DFT results

Q: What does HSE06 give for Am5Ta2O12 in C2/m?
A: The calculated Eg is 0.00 eV.

Q: What does HSE06+SOC give for p-type carriers in Cu2O in Fd-3m?
A: The maximum power factor divided by relaxation time at room temperature with a Seebeck coefficient magnitude of at least 100 μV/K is 6.3 ×10¹⁰ W/(m K² s).

Task: estimate the r2SCAN result for tetragonal AgInS2 (at 300 K).
Answer: frequency at which the normalised accumulated lattice thermal conductivity reaches 50% 25 cm⁻¹ and frequency at which the normalised accumulated lattice thermal conductivity reaches 90% 88 cm⁻¹

Q: What does r2SCAN give for TiRh4Pt4 in Cm (remark: metallic, and in good metals electrons carry most of the heat)?
A: The K/G is 2.15, the longitudinal sound velocity vL is 5.22 km/s, the vt is 2.80 km/s, the average sound speed v_avg is 3.12 km/s, the Debye temperature θD is 381 K and the κ_min is 1.0 W/(m·K).

Q: What does r²SCAN+rVV10 shifted to the HSE06 gap give for CsRb2CuO2 in I4/mmm?
A: The refractive index for 589 nm light polarised normal to the c axis is 1.90 and the refractive index at 589 nm for light polarized along c is 1.87.

Task: estimate the r2SCAN result for UNCl in P4/nmm (at 600 K).
Answer: phonon thermal conductivity 3.0 W/(m·K), isotopically pure κph 3.0 W/(m·K), phonon thermal conductivity κph in grains of size 100 nm 2.6 W/(m·K), lattice contribution to the thermal diffusivity 1.4 mm²/s, isochoric heat capacity Cv 2.20 MJ/(m³ K) and specific-heat-weighted anharmonic phonon linewidth in percent of frequency 5.0

Task: estimate the r2SCAN result for Zn2HfO4 in C2/m (at 600 K).
Answer: cubic anharmonicity of the forces at classical thermal amplitudes as a percentage of the harmonic term 25, percentage contribution of four-phonon processes to the scattering of heat-carrying phonons 15 and Wigner coherence term as a percentage of total κL 7

Task: estimate the HSE06 result for K6PtF12 in R-3.
Answer: maximum absolute site-projected moment within F spheres 0.34 Bohr magnetons

In the lab, ZnSe (F-43m) shows a thermal conductivity of 0.19 W/(cm K) (300 K, lattice part). In the lab, ZnSe (cubic, F-43m) shows a thermal conductivity of 18 W/(m K) (single crystal).
Q: What does Boltzmann equation in PET-MAD, on a structure that the potential relaxed and DFT didn't give for ZnSe in P42/mnm (temperature: 300)?
A: The wave-like tunneling fraction of κL at room temperature from the Boltzmann transport equation with a machine learning potential is 1.52 %, the 4ph share of the total scattering rate of heat-carrying phonons at room temperature (phonon BTE with an ML potential) is 16.2 %, the MLIP-BTE mean free path Λ50 at 50% thermal conductivity accumulation at room temperature is 61.6 nm, the κL along a at room temperature (MLIP, BTE) is 6.70 W/(m·K), the κL along b at room temperature (BTE, MLIP) is 6.70 W/(m·K) and the phonon thermal conductivity along the c axis at room temperature from the BTE with an ML potential is 9.90 W/(m·K).

Q: What does r²SCAN+rVV10 with HSE06 band edges give for a WO3(001) [P4/nmm]/SrTe(100) [Fm-3m] heterostructure?
A: The hole barrier from WO3 into SrTe is -2.41 eV and the electron barrier from SrTe into WO3 is -2.94 eV.

Q: What does r²SCAN+U give for Sr2MnSn2O8 in C2/m?
A: The Sr phonon band center is 144 cm⁻¹, the Mn phonon band center is 343 cm⁻¹, the Sn phonon band center is 205 cm⁻¹ and the O phonon band center is 438 cm⁻¹.

Q: What does HSE06 give for CuPtAl3 in P2/c (2 + 2 superlattice) (remark: doubtful: the k-mesh, or the interpolation on it, may be too coarse)?
A: The density of states within about 0.4 eV of the Fermi energy is 0.140 states/eV per atom.

Task: estimate the r2SCAN result for Ba2Pd6AlSn in C2/m.
Answer: tin 5s occupation number per atom 1.4, Sn 5s-band center vs. EF (occupied states) -7.94 eV, tin 5p occupation number per atom 2.9 and Sn 5p-band center vs. EF (occupied states) -2.83 eV

Task: estimate the r2SCAN result for TaW in P4/nmm.
Answer: volume per atom 16.9 Å3/atom

Q: What does SevenNet-l3i5 (machine-learned potential) give for Pd3Al in P4/mbm?
A: The formation enthalpy is -0.63 eV per atom.

Task: estimate the HSE06 result for the (100) surface of RhCu2In in I-4m2 (7.8 Å film).
Answer: work function Φ 4.31 eV

Q: What does r²SCAN+rVV10 give for MnSb2Se4 in C2/m?
A: The bulk elastic modulus is 29 GPa.

Task: estimate the r2SCAN result for LaRe4GeSi in Amm2.
Answer: DOS at the Fermi level 0.48 per eV per atom

Task: estimate the r²SCAN+rVV10 result for C8H24FeN2Se10Sn4 in I-4.
Answer: K/G 1.95, longitudinal sound velocity vL 2.73 km/s, vt 1.51 km/s, average sound speed v_avg 1.68 km/s, Debye temperature θD 202 K and κ_min 0.52 W/(m·K)

Task: estimate the r2SCAN result for ScMgPd4Ga2 in P4/mmm.
Answer: reflectivity at 450 nm 38 %, reflectivity at 550 nm 42 %, reflectivity at 633 nm 45 % and reflectivity at 650 nm 46 %

Q: What does r2SCAN give for the Bi_{Sn} defect (site 1 of 2) in SnSi3C2Ge2 in Pm (1 in 4)?
A: The substitution energy E_sub is 1.75 eV.

Task: estimate the HSE06, as a correction to r²SCAN+rVV10 result for the (110) surface of LiAlTe2 in I-42d.
Answer: surface ionization energy I from DFT-HSE06 6.10 eV and EA (HSE06, most stable surface) 3.16 eV

Task: estimate the r²SCAN+SOC result for PtSi3P2 in P1 (remark: The undoped crystal's own electrons and holes change the coefficient by 10 μV/K or more up to 10¹⁹ per cm³ at 900 K, and the second set's often at heavier doping and lower temperature too. Those values hang on the gap, and on giving electrons and holes the same relaxation time. r2SCAN usually makes a gap too narrow. HSE06 gives these bands a gap of 1.00 eV).
Answer: intrinsic σ/τ at 600 K 0.0059 ×10¹⁸ per Ω m s and intrinsic σ/τ at 900 K 0.11 ×10¹⁸ per Ω m s

Q: What does r²SCAN+rVV10 give for CsSi2P3 in P-4m2?
A: The net magnetization is 0.00 Bohr magnetons per atom.

Task: estimate the r2SCAN result for a TaIr3/AlGaN2(000-1) stack.
Answer: interface energy 1.83 J/m²

Task: estimate the r2SCAN result for La3Pt2In3 in P-62m.
Answer: DOS at the Fermi level 0.65 per eV per atom

Q: What does r2SCAN give for a nearest-neighbor La_{Zr}–La_{Zr} pair in m-ZrO2 (remark: the host may rearrange around La_Zr–La_Zr(0))?
A: The Eb (> 0 is attractive) for La_{Zr}[0] + La_{Zr}[0] -> (La_{Zr}–La_{Zr})[0] is 0.59 eV.

Q: What does r²SCAN+rVV10 give for KBaNbSe4 in P21/m?
A: The hole effective mass along [010] is 0.50 m₀, the hole mass 6° off [10−1] is 1.8 m₀ and the hole mass 7° off [101] is 8.5 m₀.

Task: estimate the r2SCAN result for Bi2Cu2HfO4Se2 in I4/mmm.
Answer: energy above the convex hull 64 meV/atom, crystal binding energy relative to isolated atoms 4.69 eV per atom, mass density 9.32 g cm⁻³ and ΔEf with SOC -1.419 eV per atom

Q: What does HSE06+SOC give for p-type carriers in cubic perovskite CsSnCl3?
A: The Seebeck coefficient at 600 K and a carrier concentration of 1e+18 cm⁻³ is 288 uV/K and the Seebeck coefficient at 600 K and a carrier concentration of 1e+19 cm⁻³ is 122 uV/K.

Q: What does r²SCAN+U+rVV10 give for CsK2MnCl6 in P21/c?
A: The magnetic polarization J is 0.16 T.

Q: What does r²SCAN+U+rVV10 give for Pm2MnCl8 in C2/m?
A: The magnetic moment at the manganese sites with 4f moments omitted is 4.51 Bohr magnetons.